First-principles data

crystal; symmetry; method; Sommerfeld coefficient γ [mJ/(mol K²)]
W3VSi4; Pmmm; PBEsol+DMFT; 13.512